DFT results

compound; space group; method; remark; result
Ti4SiN2; Cmcm; r2SCANh; -; magnetic moment 0.00 μB per formula unit
ZnSiF6; R-3; r2SCAN; -; magnetic moment 0.00 μB per formula unit
NaGe10MoTe8Se4; P3m1; r2SCAN+rVV10; -; magnetic moment 3.00 μB per formula unit
Li3InGe2; I41/amd; r2SCAN; -; magnetic moment 0.00 μB/formula unit
Mn3SiGe; R-3m; PBEsol; another spin order may be lower; net moment 2.95 μB/formula unit
RuTa2O6; P42/mnm; r2SCAN; -; total magnetic moment 0.00 μB per formula unit
Sc8As4S3; C2/m; r2SCAN; -; net magnetic moment 0.00 μB/formula unit
BaAuSi3; I4mm; r2SCAN; -; net moment per formula unit 0.00 μB
In6Ba4O13; Iba2; r2SCANh; -; net magnetic moment 0.00 μB/formula unit
GaCo6MgC2; Fm-3m; PBEsol; -; total magnetic moment per formula unit 0.93 μB
MgIn2; I4/mmm; r2SCAN; -; magnetic moment per formula unit 0.00 μB
La2NH; R-3m; r2SCAN; -; total spin moment per formula unit 0.00 μB
USbSe; P4/nmm; HSEsol; -; total magnetic moment per formula unit 2.92 μB
monoclinic NbO5P; P21/c; r2SCAN; -; net moment 0.00 μB/formula unit
NiSi2P3; Imm2; r2SCAN; -; net magnetic moment per formula unit 0.00 μB
Cr4Rh5Ir4; I4/m; r2SCAN; -; net moment per formula unit 0.00 μB
Fe2Pd3Zn; P4/mmm; HSEsol; another spin order may be lower; magnetic moment 7.37 μB per formula unit
V2MoBaO8; P-3m1; AM05; another spin order may be lower; magnetic moment 1.63 μB per formula unit
InHgAsSe; R3m; r2SCAN; -; magnetic moment 0.00 μB/formula unit
SnPb2F6; Pnma; r2SCAN+rVV10; -; total magnetic moment per formula unit 0.00 μB
W2YSi2C; P4/mmm; r2SCAN; -; total magnetic moment 0.00 μB/formula unit
Mg2AgLaF8; I4/mmm; r2SCAN; -; net moment per formula unit 0.00 μB
RhCoNa2O4; P-3m1; r2SCAN+U; -; magnetic moment 0.00 μB/formula unit
KNaUF6; P-3; r2SCAN+U; -; magnetic moment 0.00 μB per formula unit